Compound  Symmetry  Theory  Total spin moment [μB/formula unit]
HgIn2Se3  R3m  r²SCAN+rVV10  0.00
Cu2ZnSiS4  Pc  r²SCAN+rVV10  0.00
Cs2GeSe3  C2/m  HSE  0.00
NiP  Pbca  r²SCAN  0.00